First-principles data

Crystal  Space group  Theory  Result
GeIn₂Te₄  I4̄, No. 82  PET-MAD-S 1.6 (machine-learned potential)  unit cell volume (Z = 2) 526.1 Å³; volume per atom 37.58 Å³
MgBi2  Cmcm  GGA-PBEsol  cell volume (12 atoms) 328.3 Å³; volume per atom 27.36 Å³
AgAuSe₂  P4₂/mmc, No. 131  r²SCAN  unit cell volume (8 atoms) 202.7 Å³
GaAl₃N₄  C2/m, No. 12  PET-OMat-S (machine-learned potential)  volume of the unit cell 139.9 Å³; number of atoms in the cell 16
double perovskite Sr₂AlTaO₆  Fm3̄m, No. 225  GGA-PBE  unit-cell volume 485.6 Å³; number of formula units Z 4
CsCl-type ScPt  -  r²SCAN  cell volume V (2 atoms) 35.62 Å³; volume per atom 17.81 Å³
Ta₂Ir₅RuC₄  I4/mmm, No. 139  HISS  unit cell volume 274.1 Å³; number of atoms in the cell 24
CsPtO₆I  P312, No. 149  GGA-PBEsol  cell volume V 158.6 Å³; number of atoms in the cell 9